We ran PBEsol+DMFT on Hf2 N1 Ti1 V1 (P4/mmm, tetragonal) and found that its Sommerfeld parameter γ is 17.000 mJ/(mol K²).
We ran PBEsol+DMFT on Ni3Pd (I4/mmm) (on the lattice of Pt3Pd) and found that its Sommerfeld parameter γ is 220.20 mJ/(mol K²).
When Al4 Fe1 Mn1 (P4/mmm, tetragonal) is calculated with PBEsol+DMFT, the Sommerfeld parameter γ is 32.652 mJ/(mol K²).
When Al1 Mo3 Nb3 Ta1 (R3, rhombohedral) is calculated with PBEsol+DMFT, the Sommerfeld parameter γ is 13.280 mJ/(mol K²).
When Hf1 Se2 Te4 V1 Zr1 (P1, triclinic) is calculated with PBEsol+DMFT, the Sommerfeld parameter γ is 57.015 mJ/(mol K²).
We ran PBEsol+DMFT on As2 Ba1 Co6 (P4/mmm, tetragonal) (+1.6% equibiaxial strain in (001)) and found that its Sommerfeld parameter γ is 148.86 mJ/(mol K²).
When Fe3 Mn1 Ni2 (C2/m, monoclinic) is calculated with PBEsol+DMFT, the Sommerfeld parameter γ is 77.76 mJ/(mol K²).
We ran PBEsol+DMFT on Al8 Mo1 Ni1 Ta2 (P3m1, trigonal) and found that its Sommerfeld parameter γ is 6.07 mJ/(mol K²).
We ran PBEsol+DMFT on Y3TiCo8 (R3m) (at 5 GPa) and found that its Sommerfeld parameter γ is 47.38 mJ/(mol K²).
We ran PBEsol+DMFT on Ru1 Si2 Ti2 (Immm, orthorhombic) (-0.8% equibiaxial strain in (001)) and found that its Sommerfeld parameter γ is 8.180 mJ/(mol K²).
When a (110) thin film of Al1 Co1 Cu1 Ir1 (thickness of about 8 Å, with substitution of the outermost Al by Ga) is calculated with PBEsol+DMFT, the Sommerfeld parameter γ is 18.752 mJ/(mol K²).
When Co1 Ge4 Ir3 La4 (I4̄2m, tetragonal) is calculated with PBEsol+DMFT, the Sommerfeld parameter γ is 38.76 mJ/(mol K²).
When Ta3MoN2 (P-3m1) (P-3m1 order with 12% unlike pairs) is calculated with PBEsol+DMFT, the Sommerfeld parameter γ is 7.776 mJ/(mol K²).
When a (100)-oriented surface of Ge1 La1 Ti1 (P4/nmm, tetragonal) (film thickness 6.2 Å) is calculated with PBEsol+DMFT, the Sommerfeld parameter γ is 8.562 mJ/(mol K²).
When a (100)-oriented surface of Cr2 O8 Sr3 (C2, monoclinic) (film thickness 12.9 Å) is calculated with PBEsol+DMFT, the Sommerfeld parameter γ is 79.26 mJ/(mol K²).
When Mo1 S2 Se2 Sn1 (C2/m, monoclinic) is calculated with PBEsol+DMFT, the Sommerfeld parameter γ is 6.288 mJ/(mol K²).